Computed values

Compound	Symmetry	Theory	Result
Fe₁₀CoPd	P1̄, #2	PBEsol	unit cell volume 138.2 Å³; number of atoms in the cell 12
La₄IrSn₈	Pmm2, #25	r2SCAN	volume of the unit cell (13 atoms) 371.5 Å³
Ba₃SrMg₄	P4/mmm, #123	PET-MAD-S 1.6 (machine-learned potential)	unit cell volume 326.2 Å³; number of formula units Z 1; volume per atom 40.78 Å³
LiTb₆Mg₂₂	R3m, #160	r2SCAN	unit cell volume (hexagonal axes) 2145 Å³; number of atoms in the cell 87; volume per atom 24.66 Å³
KNaSn₇	P3m1, #156	PET-OMat-S (machine-learned potential)	cell volume 280.5 Å³; number of formula units Z 1
Na₂SiO₃	Cmc2₁, #36	PET-MAD-S 1.6 (machine-learned potential)	volume of the unit cell 305.3 Å³; number of atoms in the cell 24
AgAlP2Se5S	P1	HSE06+D3	conventional cell volume 234.5 Å³; number of formula units Z 1; volume per atom 23.45 Å³
ordered Sn₀.₅Ge₀.₅S₀.₂₅Te₀.₇₅	P1̄, #2	r2SCAN	unit cell volume (8 atoms) 223.4 Å³
MgZr₂Ir₂	I4/mmm, #139	r2SCAN	cell volume V 176.0 Å³; number of atoms in the cell 10
GeO₂	C2/c, #15	PBE	unit cell volume 397.2 Å³; number of formula units Z 8; volume per atom 16.55 Å³
AgBi₂₃Al₈O₄₈	Pm, #6	r²SCANh	unit cell volume (Z = 1) 1206 Å³
CsB(OH)₄	P42₁2, #90	r2SCAN	volume of the unit cell (20 atoms) 217.4 Å³; volume per atom 10.87 Å³
Cs2PtI6	Fm-3m	PET-OMat-S (machine-learned potential)	unit-cell volume 1630 Å³; number of atoms in the cell 36
B₇P₄Sb₃	R3m, #160	optB88-vdW	cell volume (hexagonal axes) 628.6 Å³; number of atoms in the cell 42
FeB-type HfSi	Pnma	PET-OMat-S (machine-learned potential)	unit cell volume 137.4 Å³; number of formula units Z 4
Rb3ScCl6	R-3	HSE06	unit cell volume (hexagonal axes) 1017 Å³; number of atoms in the cell 30
ordered Zr₀.₅Ti₀.₅Co₂	F4̄3m, #216	r2SCAN	unit cell volume 317.8 Å³; number of atoms in the cell 24
GaAl₂P₃	I4̄m2, #119	PET-OMAD-S (machine-learned potential)	unit cell volume (12 atoms) 244.2 Å³; volume per atom 20.35 Å³
MgAl2HfN4	P2/m	PBEsol	conventional cell volume (8 atoms) 77.10 Å³
Li₆Cu₂Zn₃O₈	Pmm2, #25	r2SCAN	unit-cell volume (Z = 1) 188.5 Å³
Sr2NbTiO6	P4/mmm	LDA	volume of the unit cell (Z = 1) 121.4 Å³; volume per atom 12.14 Å³
In₄SiCS₂	I4̄2m, #121	PBEsol+D3	unit cell volume (Z = 2) 366.3 Å³; volume per atom 22.89 Å³
Zn₂Mn₃O₈	P4₃32, #212	r²SCAN+U	unit cell volume 548.1 Å³; number of atoms in the cell 52
Tm2O2(CN2)	P-3m1	r2SCAN	volume of the unit cell 92.19 Å³; number of atoms in the cell 7